Calculated properties

[r2SCAN] cubic AgMg₂Nd in #225: density of states at the Fermi energy = 0.38 per eV per atom